Calculations on rhombohedral BaNa4Sb2 (No. 166) (on the lattice of Na4BaAs2) with PET-MAD-S 1.6 (machine-learned potential) (remark: without LO-TO splitting) yield a top optical phonon of 253 cm⁻¹.

Calculations on trigonal Ga5InSb6 (No. 156) (-1% biaxial strain in the (10-10) plane) with PET-OMat-S (machine-learned potential) (remark: without LO-TO splitting) yield a top optical phonon of 210 cm⁻¹.

Calculations on rhombohedral CaC2O2N2 (calcium cyanate) (No. 161) with r2SCAN (remark: without LO-TO splitting) yield a top optical phonon of 1590 cm⁻¹.

Calculations on AlNbPt2 (P4/mmm) with PET-OMAD-S (machine-learned potential) (remark: without LO-TO splitting) yield a top optical phonon of 327 cm⁻¹.

Calculations on TiCuGeSi (P4/nmm) with PBEsol (remark: without LO-TO splitting) yield a top optical phonon of 354 cm⁻¹.

Calculations on orthorhombic Cu2SiS2Se (No. 44) with PBEsol (remark: without LO-TO splitting) yield a top optical phonon of 531 cm⁻¹.

With r2SCAN, we obtain for tetragonal PdBa2 (No. 139) (remark: without LO-TO splitting) a top optical phonon of 99 cm⁻¹.

With LDA, we obtain for rhombohedral RbNbO3 (rubidium niobate) (No. 160) (remark: without LO-TO splitting) a top optical phonon of 541 cm⁻¹.

Calculations on monoclinic RbBS3 (No. 14) with r2SCAN (remark: without LO-TO splitting) yield a top optical phonon of 753 cm⁻¹.

With GFN1-xTB (tight binding), we obtain for trigonal MoW3S3Se5 (No. 156) (at 1.5 GPa) (remark: without LO-TO splitting) a top optical phonon of 422 cm⁻¹.

With PET-OMat-S (machine-learned potential), we obtain for rock salt magnesium selenide (No. 225) (-3% uniaxial strain along [111], other dimensions held) (remark: without LO-TO splitting) a top optical phonon of 193 cm⁻¹.

Calculations on D019 GaTi3 (No. 194) with PBEsol (remark: without LO-TO splitting) yield a top optical phonon of 288 cm⁻¹.

With SOGGA, we obtain for SrMg2La (Fm-3m) (remark: without LO-TO splitting) a top optical phonon of 194 cm⁻¹.

Calculations on tetragonal HgAg2SiSe4 (No. 121) (+4.5% shear strain between [110] and [001]) with PBEsol (remark: without LO-TO splitting) yield a top optical phonon of 396 cm⁻¹.

Calculations on tetragonal TaHfScO6 (No. 102) with r²SCAN+D3(BJ)-ATM (remark: without LO-TO splitting) yield a top optical phonon of 841 cm⁻¹.

Calculations on orthorhombic ZnPb2SSe2 (No. 44) with PBEsol (remark: without LO-TO splitting) yield a top optical phonon of 198 cm⁻¹.